First-principles data

r²SCAN predicts that Ca5Ge2N6 (space group C2/c) has a net magnetic moment of 0.00 μB/formula unit. r²SCAN predicts that terbium orthoferrite (space group R3c) (remark: 4f moments left out) has a total magnetic moment per formula unit of 0.00 μB.